According to r2SCAN+rVV10, WTe3O12 (space group P-1, triclinic) has a unit cell volume (16 atoms) of 184.2 Å³.
At the r²SCAN level, Cu3AsS4 (space group P-43m) shows a volume of the conventional unit cell of 145.4 Å³ and a number of formula units Z of 1.
At the r²SCAN level, Ba4BiSc2O6 (space group I4/mmm, tetragonal) shows a cell volume V of 522.6 Å³ and a number of atoms in the cell of 26.
At the WC level, NiLiAs (space group F-43m) shows a unit cell volume of 167.8 Å³ and a number of formula units Z of 4.
According to r²SCAN, Mn3Co2Ge5 (space group Cmmm) has a volume of the unit cell of 880.8 Å³ and a number of formula units Z of 6.
According to r²SCAN, Fe16Al4Ge3O32 (space group P1, triclinic) has a cell volume of 572.0 Å³ and a number of formula units Z of 1.
According to r2SCAN+rVV10, Na3LuBr6 (space group P21/c) has a volume of the conventional unit cell (20 atoms) of 560.8 Å³.
According to PET-OMat-S (machine-learned potential), Pd3P (space group I-4) has a unit cell volume of 466.6 Å³, a number of atoms in the cell of 32 and a volume per atom of 14.58 Å³.
At the r2SCAN+rVV10 level, Ca2GeAsCl5 (space group P3m1) shows a unit cell volume (Z = 1) of 243.7 Å³ and a volume per atom of 27.08 Å³.
According to r2SCAN+U, Cu2Pt3O8 (space group C2/m, monoclinic) has a volume of the conventional unit cell (26 atoms) of 295.9 Å³ and a volume per atom of 11.38 Å³.
According to PBE+D3(BJ), MoPBr (space group P63mc, hexagonal) has a unit cell volume of 109.6 Å³ and a number of formula units Z of 2.
At the PBE+D3(BJ) level, fluorite cadmium fluoride (space group Fm-3m, cubic) shows a volume of the unit cell of 162.1 Å³ and a number of formula units Z of 4.
At the r²SCAN level, PdPt2SbTe (space group P21/m) shows a cell volume of 203.8 Å³ and a number of atoms in the cell of 10.
At the r2SCAN+D3(BJ) level, WMo2Se6 (space group P-6m2, hexagonal) shows a volume of the unit cell of 190.0 Å³ and a number of formula units Z of 1.
According to r2SCAN+D4, Si2N2H3Cl13 (space group P1, triclinic) has a conventional cell volume (20 atoms) of 485.4 Å³.
According to PET-OMat-S (machine-learned potential), Mn2CoPt2Fe3 (space group Amm2) has a cell volume V of 213.3 Å³, a number of formula units Z of 2 and a volume per atom of 13.33 Å³.